compound, symmetry, system, functional, remark, result
CaxSr1−xMoO4 (x = 0.1), "I41/a, #88", disordered solid solution, HSE, -, "gaps to the conduction edge at other points (near k = (0.35, 0.54, 0)) 5.52 eV"
Ir(110) [Fm-3m] grown on Ga2Te5(101) [I4/m], -, -, r2SCAN+rVV10, this method failed a lab check: work of separation, work of separation 3.23 J/m²
1T-TaS2–1L α-In2Se3 (tetrahedral In down) interface, -, -, r2SCAN+rVV10, -, unrelaxed work of separation 0.254 J/m²; spacing 3.30 Å; work function of the contact 5.19 eV; change of vacuum level on adding the sheet 1.29 eV
V5S8, "P312, #149", -, r2SCAN+rVV10, -, elastic constant (C11) 190 GPa; elastic constant (C12) 34.9 GPa; elastic constant (C13) 24.0 GPa; elastic constant (C33) 98.4 GPa; elastic constant (C15) -3.0 GPa
ThCdI6, "P-31m, #162", -, r2SCAN+rVV10, -, mean Bader basin volume (Cd) 18.6 Å³; mean Bader basin volume (Th) 22.7 Å³; mean Bader basin volume (I) 49.6 Å³
Bi3Te2Se, "P-3m1, #164", -, r2SCAN+rVV10, -, sunlight absorbed by an opaque piece 43 %; daylight through a 10 nm film 8 %; width of hyperbolic range 0.00 eV; mean interband ε2 from 800 to 2500 nm 14
Mn2SrAsP, "I4mm, #107", -, r²SCAN, without LO-TO splitting, highest zone-center phonon frequency 296 cm⁻¹
AgC4O2Br2, P21/c, -, r2SCAN+rVV10 shifted to the HSE06 gap, -, refractive index at long wavelengths 1.95; electronic permittivity 3.81; refractive index at 589 nm 2.01; birefringence at long wavelengths 0.157; birefringence at 589 nm 0.178; Abbe number 22